FeNi₅Pd₂ in I4/mmm, No. 139
functional: r²SCAN+SOC
spin magnetisation: 0.87 T

Co3Ir2 in C2/m
functional: r²SCAN+SOC
spin magnetisation: 1.31 T